Computed values

DFT (LDA) gives trigonal Cl1 N1 Zn2 [P3m1] a volume of the conventional unit cell of 62.62 Å³, a number of atoms in the cell of 4 and a volume per atom of 15.66 Å³. rVV10 gives triclinic C4H6Cl10Si4 [P-1] a cell volume V of 438.4 Å³, a number of formula units Z of 1 and a volume per atom of 18.27 Å³. DFT (PBEsol) predicts that tetragonal Cd3 Te5 Zn2 [I-4m2] has a unit-cell volume of 631.6 Å³ and a number of atoms in the cell of 20. DFT (PBEsol) gives Ta3RhPt2 [P4/mmm] a conventional cell volume (Z = 1) of 94.25 Å³. SevenNet-0 (machine-learned potential) predicts that orthorhombic Ni7 Pd1 [Pmmm] has a unit-cell volume of 91.27 Å³, a number of atoms in the cell of 8 and a volume per atom of 11.41 Å³. MACE-MPA-0 (machine-learned potential) gives orthorhombic Cs1 In1 Se1 [Cmcm] a volume of the unit cell (12 atoms) of 547.1 Å³. DFT (PBE) gives orthorhombic C5 Ge2 Si5 [Pmm2] a volume of the unit cell of 150.2 Å³ and a number of atoms in the cell of 12. PET-OMAD-S (machine-learned potential) predicts that B19 WIr has a volume of the unit cell of 58.88 Å³ and a number of formula units Z of 2. DFT (r2SCAN) predicts that cubic Al4 Hf1 Sc1 [F-43m] has a unit cell volume (Z = 4) of 418.5 Å³ and a volume per atom of 17.44 Å³. r²SCAN+D4 predicts that monoclinic Bi4 S3 Se3 [P2/m] has a conventional cell volume of 279.0 Å³ and a number of atoms in the cell of 10. DFT (r2SCAN) gives MoFeRhPt [I-4m2] a cell volume (Z = 2) of 113.0 Å³. SevenNet-0 (machine-learned potential) gives Cs2LiYI6 [Fm-3m] a unit cell volume of 1759 Å³ and a number of atoms in the cell of 40.